First-principles data

## PtMn [P4/mmm]
LDA results
remark: not the ground state; doubtful: it relaxed to a cell whose proportions differ from the given one's by over 8%
total magnetic moment: 1.95 μB/formula unit

## NbSI3 [Pna21]
r²SCAN+D4 results
total magnetic moment: 0.00 μB/formula unit

## PtSiS [P21]
r²SCAN results
total magnetic moment: 0.00 μB/formula unit

## Na2Eu3 [C2/m]
r²SCAN+rVV10 results
total magnetic moment: 0.00 μB/formula unit

## zinc-blende CdS [F-43m]
HSE results
total magnetic moment: 0.00 μB/formula unit

## BiGa2Se4 [P4/nnc]
r²SCAN+rVV10 results
total magnetic moment: 0.00 μB/formula unit

## Ti17O47 [P2/m]
GGA-PBEsol results
remark: another spin order may be lower
total magnetic moment: 26.00 μB/formula unit

## CoTl2 [Fddd]
GGA-PBEsol results
remark: another spin order may be lower
total magnetic moment: 0.66 μB/formula unit